cubic AuCuSc₂ (space group Fm-3m, #225), 197Au Mössbauer spectrum; DFT (r2SCAN); quadrupole splitting (Au): 0.00 mm/s